{"formula": "Au3Y3Se4S2", "sg": "R3", "xc": "WC", "cell volume (hexagonal axes) [Å³]": 915.1, "number of formula units Z": 3}